Compound  Space group  System  Theory  Remark  Result
TiNb₂AuN (titanium niobium gold nitride)  P4/mmm, tetragonal  -  r²SCAN  -  electrons per atom (filled shells, N 2p) 4.1; band centre from the Fermi level (filled shells, N 2p) -5.95 eV
rhombohedral KNa<sub>2</sub>Au<sub>3</sub>P<sub>2</sub>  R-3m, no. 166  +4.5% shear strain between [1-100] and [0001]  DSH  -  computed smallest direct gap 1.481 eV
CaPb4Te5  I4/m  -  TM  -  computed band gap 1.24 eV
trigonal Sc<sub>2</sub>MgFeRh<sub>2</sub>  P-3m1, no. 164  -  GGA-PBEsol  -  magnetic moment 0.18 μB per atom
orthorhombic WVSiGe<sub>3</sub>  Amm2, no. 38  -  MS-B86bl  doubtful: it includes the strain energy of another functional's geometry  formation energy -0.17 eV per atom
orthorhombic CoPt<sub>2</sub>NiAl<sub>4</sub>  Pmmm, no. 47  -  rVV10  -  volume 13.5 Å³ per atom
Ca3Pt2In3  P-62m  -  r²SCAN  -  width of hyperbolic range 0.00 eV; mean interband ε2 from 800 to 2500 nm 37
amorphous 27.9Al<sub>2</sub>O<sub>3</sub>–39.5SiO<sub>2</sub>–24.5GeO<sub>2</sub>–8.2B<sub>2</sub>O<sub>3</sub> (mol%)  -  -  r2SCAN with HSE06's shift  a learned potential made the glass  computed Tauc gap 5.196 eV; refractive index at 633 nm 1.574
monoclinic TaW<sub>2</sub>VP<sub>4</sub>  C2, no. 5  -  r²SCAN  -  mean distance from the V site to its 6 nearest neighbours 2.433 Å
Tc<sub>3</sub>Pt on top of a-HfSiO<sub>4</sub>  -  -  r2SCAN with HSE06 band edges  a learned potential made the glass; doubtful  hole barrier 4.187 eV
rhombohedral Sr<sub>3</sub>(AsO<sub>4</sub>)<sub>2</sub>  R-3m, no. 166  -  r²SCAN  -  distance to the next valence band 0.00 eV
NbMoS4  Pm  -  rev-vdW-DF2  -  magnetic moment 0.00 μB per atom